DFT results

DFT-r2SCAN predicts that Hf<sub>2</sub>N<sub>8</sub>NbZr<sub>5</sub> (No. 71) has a unit cell volume (32 atoms) of 377.3 Å³. r²SCAN+rVV10 predicts that C<sub>4</sub>O<sub>4</sub>Ru (No. 72) has a unit cell volume (Z = 4) of 541.6 Å³. DFT-r2SCAN gives AsBaNSn<sub>2</sub> (No. 12) a unit cell volume of 566.4 Å³ and a number of atoms in the cell of 20. PET-OMat-S (machine-learned potential) predicts that La<sub>3</sub>NiRh<sub>2</sub>Sn<sub>3</sub> (No. 189) has a unit cell volume of 206.4 Å³ and a number of formula units Z of 1. r²SCAN+rVV10 gives ordered CuTe<sub>0.2</sub>S<sub>0.8</sub> (No. 7) a unit cell volume (40 atoms) of 724.4 Å³. PBE+U gives EuCrBC (Pmmn) a unit cell volume (16 atoms) of 216.0 Å³. r²SCAN+U gives hematite (Fe<sub>2</sub>O<sub>3</sub>) a unit cell volume (hexagonal axes) of 304.2 Å³ and a number of formula units Z of 6. rev-vdW-DF2 gives BrTi (No. 164) a unit cell volume (4 atoms) of 84.76 Å³ and a volume per atom of 21.19 Å³. DFT (LDA) gives S<sub>2</sub>Sn (No. 137) a unit cell volume (Z = 2) of 144.7 Å³. MACE-MPA-0+D3(BJ) (machine-learned potential) predicts that CuSnO2 (C2/m) has a unit cell volume (16 atoms) of 280.6 Å³. r²SCAN+rVV10 predicts that K<sub>2</sub>PdS<sub>2</sub> (No. 71) has a unit cell volume (Z = 2) of 236.5 Å³ and a volume per atom of 23.65 Å³. DFT (LDA) gives Al<sub>2</sub>Fe<sub>3</sub>Sn (No. 164) a unit cell volume of 72.84 Å³ and a number of atoms in the cell of 6. DFT-PBEsol gives CrMoW (No. 42) a unit cell volume (12 atoms) of 169.6 Å³ and a volume per atom of 14.14 Å³. PET-OMat-S (machine-learned potential) predicts that CuGaHf (No. 187) has a unit cell volume of 98.15 Å³ and a number of formula units Z of 2. PET-OMat-S (machine-learned potential) gives Y5Pd2Bi (I4/mcm) a unit cell volume (32 atoms) of 847.5 Å³ and a volume per atom of 26.48 Å³. DFT-r2SCAN predicts that CoRu<sub>2</sub>Y<sub>2</sub> (No. 71) has a unit cell volume (Z = 2) of 195.1 Å³. DFT-PBE gives Co2InSb (P21) a unit cell volume (Z = 2) of 133.7 Å³ and a volume per atom of 16.71 Å³. DFT-r2SCAN gives Hf<sub>2</sub>N<sub>4</sub>Zr (No. 12) a unit cell volume (Z = 2) of 186.3 Å³. PBE+D3(BJ) predicts that Cl<sub>4</sub>Sn (No. 15) (remark: doubtful) has a unit cell volume of 550.3 Å³, a number of atoms in the cell of 20 and a volume per atom of 27.52 Å³. PET-OMAD-S (machine-learned potential) gives Al<sub>2</sub>NP (No. 160) a unit cell volume (hexagonal axes) of 179.4 Å³ and a number of formula units Z of 3. DFT-r2SCAN predicts that Hf<sub>3</sub>NSc (No. 31) has a unit cell volume of 186.7 Å³ and a number of atoms in the cell of 10. PBE+D3(BJ) gives AlSb a unit cell volume of 234.5 Å³, a number of formula units Z of 4 and a volume per atom of 29.31 Å³. DFT-PBEsol predicts that Al<sub>5</sub>As<sub>2</sub>P<sub>2</sub>Sb (No. 8) has a unit cell volume of 458.7 Å³ and a number of formula units Z of 2. DFT-r2SCAN gives Sr2Pt4ZnAl3 (P-4m2) a unit cell volume (10 atoms) of 196.7 Å³.